Calculated properties

formula  symmetry  system  theory  remark  result  lab value
BiCrNbO6  Cmm2  -  r2SCAN+U  -  vibrational entropy (50 K) 12.6 J/(mol K); vibrational entropy (100 K) 43.2 J/(mol K); vibrational entropy (200 K) 113.4 J/(mol K); vibrational entropy (298 K) 175.5 J/(mol K); vibrational entropy (600 K) 311.4 J/(mol K); vibrational entropy (1000 K) 421.2 J/(mol K)  -
Gd$_2$SiO$_4$Te  #57  -  r²SCAN  -  isochoric heat capacity (50 K) 39.2 J/(mol K); isochoric heat capacity (100 K) 81.6 J/(mol K); isochoric heat capacity (200 K) 128.8 J/(mol K); isochoric heat capacity (298 K) 153.6 J/(mol K); isochoric heat capacity (600 K) 183.2 J/(mol K); isochoric heat capacity (1000 K) 192.8 J/(mol K)  -
CuMn2InSe4  I-42m  -  r2SCAN+rVV10  -  vibrational entropy (50 K) 49.6 J/(mol K); vibrational entropy (100 K) 122.4 J/(mol K); vibrational entropy (200 K) 233.6 J/(mol K); vibrational entropy (298 K) 308.0 J/(mol K); vibrational entropy (600 K) 444.0 J/(mol K); vibrational entropy (1000 K) 544.8 J/(mol K)  -
Li$_3$PaHf$_2$Se$_6$  #12  -  r²SCAN  -  energy above hull 49 meV/atom; cohesive energy 4.70 eV/atom; states at Fermi level 0.29 per eV per atom; unenhanced Sommerfeld coefficient 8.2 mJ/(mol K²); density 7.10 g/cm³; formation energy with spin-orbit coupling -1.446 eV/atom  -
amorphous Si92Ge8 oxide  -  -  r2SCAN+rVV10  a learned potential made the glass; the cells have voids  vibrational entropy at 300 K 1.70 k_B per atom; zero-point energy 103 meV/atom  -
Ta3PdCu  I4mm  -  r²SCAN  -  energy above hull 0.0 meV/atom; cohesive energy 6.54 eV/atom; states at Fermi level 0.55 per eV per atom; unenhanced Sommerfeld coefficient 6.55 mJ/(mol K²); density 14.7 g/cm³; formation energy with spin-orbit coupling -0.165 eV/atom  -
Rb$_3$Ag$_2$PdCl$_9$  #164  -  r2SCAN+rVV10  -  energy above hull 0.0 meV/atom; cohesive energy 3.07 eV/atom; states at Fermi level 0.17 per eV per atom; unenhanced Sommerfeld coefficient 6.1 mJ/(mol K²); density 3.93 g/cm³  -
PtSn  -  -  r²SCAN  -  volume change on forming from the elements -5.33 %; heat of formation -129.2 kJ/mol; energy above competing phases -24 kJ/mol; Young's modulus 133 GPa; bulk modulus 145 GPa; shear modulus 49 GPa  -
Rb$_2$Zn$_3$S$_4$  #72  -  r²SCAN  -  isochoric heat capacity (50 K) 81.0 J/(mol K); isochoric heat capacity (100 K) 144.0 J/(mol K); isochoric heat capacity (200 K) 194.4 J/(mol K); isochoric heat capacity (298 K) 209.7 J/(mol K); isochoric heat capacity (600 K) 220.5 J/(mol K); isochoric heat capacity (1000 K) 223.2 J/(mol K)  -
MnB2  C2/m  -  PBEsol+DMFT  -  electronic heat capacity coefficient γ 5.739 mJ/(mol K²)  MnB2 (P6/mmm): Sommerfeld coefficient = 2.799 mJ/(mol K²)
ZnHfN$_2$  #156  -  harmonic phonons in HSE06 (as a correction to r2SCAN's)  -  vibrational entropy at 298 K by HSE06 86.8 J/(mol K); harmonic heat capacity at 298 K by HSE06 77.2 J/(mol K); ratio of the lowest phonon gap's upper edge to its lower (1 if there is no gap) by HSE06 1.08; highest phonon at Γ without the LO shift by HSE06 712 cm⁻¹; most imaginary phonon (negative, or 0 if there is none) by HSE06 0 cm⁻¹; lowest optical phonon at Γ (negative if imaginary) by HSE06 93 cm⁻¹  -
YSc3Al8  P3m1  -  r²SCAN  -  energy above hull 16 meV/atom; cohesive energy 4.27 eV/atom; states at Fermi level 0.56 per eV per atom; unenhanced Sommerfeld coefficient 15.7 mJ/(mol K²); density 3.28 g/cm³  -
CoAl$_4$  #166  -  PBEsol+DMFT  -  electronic heat capacity coefficient γ 13.020 mJ/(mol K²)  -
Cu3Al with Ni on 2 of 18 Cu sites and Pb on 1 of 6 Al sites  -  -  r²SCAN  it fails the test of stability  volume change on forming from the elements -5.48 %; heat of formation -0.1382 eV/atom; energy above competing phases 0.0755 eV/atom  -
MgRuCo2C  P4/mmm  +1.5% biaxial strain in the (001) plane  PBEsol+DMFT  -  electronic heat capacity coefficient γ 34.115 mJ/(mol K²)  -
Hf$_3$NbSe$_7$Te  #156  -  PBEsol+DMFT  -  electronic heat capacity coefficient γ 8.71 mJ/(mol K²)  -
In$_2$(C$_2$O$_4$)(SeO$_3$)$_2$·4H$_2$O  #2  -  r2SCAN+rVV10  -  vibrational entropy (50 K) 45 J/(mol K); vibrational entropy (100 K) 137 J/(mol K); vibrational entropy (200 K) 316 J/(mol K); vibrational entropy (298 K) 462 J/(mol K); vibrational entropy (600 K) 792 J/(mol K); vibrational entropy (1000 K) 1084 J/(mol K)  -
YZrTe$_3$  #12  -  r2SCAN+rVV10  -  energy above hull 93 meV/atom; cohesive energy 4.86 eV/atom; states at Fermi level 0.50 per eV per atom; unenhanced Sommerfeld coefficient 5.85 mJ/(mol K²); density 6.05 g/cm³; formation energy with spin-orbit coupling -1.281 eV/atom  -
Ba3AgAu  Pnma  -  r²SCAN  -  energy above hull 32 meV/atom; cohesive energy 2.89 eV/atom; states at Fermi level 0.76 per eV per atom; unenhanced Sommerfeld coefficient 8.95 mJ/(mol K²); density 5.85 g/cm³; formation energy with spin-orbit coupling -0.410 eV/atom  -
silver ruthenium chloride (Ag3RuCl8)  R-3m  -  r2SCAN+rVV10  -  energy above hull 1 meV/atom; cohesive energy 2.94 eV/atom; states at Fermi level 0.22 per eV per atom; unenhanced Sommerfeld coefficient 6.1 mJ/(mol K²); density 4.17 g/cm³  -
BaPd$_3$Bi$_2$  #12  -  r²SCAN  -  energy above hull 24 meV/atom; cohesive energy 3.72 eV/atom; states at Fermi level 0.49 per eV per atom; unenhanced Sommerfeld coefficient 6.90 mJ/(mol K²); density 9.99 g/cm³; formation energy with spin-orbit coupling -0.535 eV/atom  -
Ca$_3$Ga$_2$N$_4$  #15  -  first-order quasi-harmonic phonons in HSE06 (with r2SCAN's k-mesh correction)  -  Reuss bulk modulus at 300 K by HSE06 109.5 GPa; mean linear thermal expansion from 300 to 1000 K by HSE06 11.4 10⁻⁶/K; mean linear thermal expansion at 300 K by HSE06 10.0 10⁻⁶/K; mean Grüneisen parameter at 300 K by HSE06 1.39; heat capacity at constant pressure at 300 K by HSE06 181.8 J/(mol K); thermal pressure coefficient at 300 K by HSE06 3.37 MPa/K  -
Y$_2$ScIn$_2$  #71  -  r²SCAN  -  energy above hull 57 meV/atom; cohesive energy 3.92 eV/atom; states at Fermi level 0.55 per eV per atom; unenhanced Sommerfeld coefficient 6.50 mJ/(mol K²); density 5.43 g/cm³  -
Rh$_4$CuZnGa$_2$  #123  -  r²SCAN  -  energy above hull 6 meV/atom; cohesive energy 4.64 eV/atom; states at Fermi level 0.49 per eV per atom; unenhanced Sommerfeld coefficient 9.28 mJ/(mol K²); density 10.69 g/cm³  -
Ca$_6$MgGa$_2$  #71  -  r²SCAN  -  energy above hull 33 meV/atom; cohesive energy 2.48 eV/atom; states at Fermi level 0.58 per eV per atom; unenhanced Sommerfeld coefficient 12.24 mJ/(mol K²); density 2.27 g/cm³  -
Sc$_2$ZrZn$_2$  #63  -  r²SCAN  -  energy above hull 53 meV/atom; cohesive energy 3.61 eV/atom; states at Fermi level 0.87 per eV per atom; unenhanced Sommerfeld coefficient 10.25 mJ/(mol K²); density 5.31 g/cm³  -
LaMn$_5$Si$_3$  #63  -  r²SCAN  -  energy above hull 65 meV/atom; cohesive energy 4.20 eV/atom; states at Fermi level 0.55 per eV per atom; unenhanced Sommerfeld coefficient 11.70 mJ/(mol K²); density 5.52 g/cm³  -
Ta2Co12P7  P-6  -  r²SCAN  -  energy above hull 0.0 meV/atom; cohesive energy 5.14 eV/atom; states at Fermi level 0.33 per eV per atom; unenhanced Sommerfeld coefficient 16.4 mJ/(mol K²); density 9.13 g/cm³; formation energy with spin-orbit coupling -0.555 eV/atom  -
ordered AlSb$_{0.5}$P$_{0.5}$  #115  -  first-order quasi-harmonic phonons in HSE06 (with r2SCAN's k-mesh correction)  -  Reuss bulk modulus at 300 K by HSE06 69.0 GPa; mean linear thermal expansion at 300 K by HSE06 4.0 10⁻⁶/K; mean Grüneisen parameter at 300 K by HSE06 0.57; heat capacity at constant pressure at 300 K by HSE06 43.6 J/(mol K); thermal pressure coefficient at 300 K by HSE06 0.83 MPa/K; volume at 300 K with vibrations by HSE06 24.75 Å³ per atom  -
Nb6Si5  Ibam  -  r²SCAN  -  energy above hull 52 meV/atom; cohesive energy 6.26 eV/atom; states at Fermi level 0.51 per eV per atom; unenhanced Sommerfeld coefficient 13.1 mJ/(mol K²); density 6.71 g/cm³  -
CsCl-type CaPd  #221  -  r²SCAN  -  vibrational entropy (50 K) 14.8 J/(mol K); vibrational entropy (100 K) 36.4 J/(mol K); vibrational entropy (200 K) 66.0 J/(mol K); vibrational entropy (298 K) 85.0 J/(mol K); vibrational entropy (600 K) 119.2 J/(mol K); vibrational entropy (1000 K) 144.6 J/(mol K)  -
Mg3TeO6  R-3  -  r²SCAN  -  isochoric heat capacity (50 K) 12 J/(mol K); isochoric heat capacity (100 K) 55 J/(mol K); isochoric heat capacity (200 K) 136 J/(mol K); isochoric heat capacity (298 K) 181 J/(mol K); isochoric heat capacity (600 K) 228 J/(mol K); isochoric heat capacity (1000 K) 241 J/(mol K)  -